Calculated properties

| formula | space group | case | functional | remark | result | measured |
|---|---|---|---|---|---|---|
| CaGeN | P4/nmm | - | r2SCAN+rVV10 | - | least plasma energy over polarisations 1.72 eV; share of sunlight that a flat surface absorbs 40 %; share of daylight that a film 20 nm thick passes 60 % | - |
| CoFeSi | Pnma | double counting: fixed, kelvin: 600 | PBEsol+DMFT at 600 K with a fixed double counting | - | magnetic ions' share of the states at the poorer edge of the gap by DMFT, taken as 0 if there is no gap or a wide band sets it 0.0 % | - |
| Nd3CaON3 | P4/mmm | - | HSE06 | 4f levels left out | computed least direct gap 0.75 eV | - |
| Cs2Te5 | Cmcm | - | r2SCAN+rVV10, averaged at 300 K | - | mean hole mass 0.47 mₑ | - |
| ThNCl | P4/nmm | - | r2SCAN | - | density 7.97 g/cm³; energy above competing phases -315 meV/atom | - |
| Rb3Hg4Ge3F19 | C2/m | - | HSE06 | - | energy of formation -2.30 eV/atom | - |
| zinc-blende BP | - | external pressure of 20 GPa | PET-OMAD-S (machine-learned potential) | - | longitudinal speed of sound in a polycrystal 11.44 km/s; transverse speed of sound in a polycrystal 6.676 km/s; elastic Debye temperature 1009 K | BP (F-43m) at ambient pressure: Debye temperature 985 K |
| beta-SnTe | - | - | PBEsol | - | bulk modulus 48 GPa | bulk modulus 43.3 GPa (cubic, single crystal, 250 K, from single-crystal elastic constants) |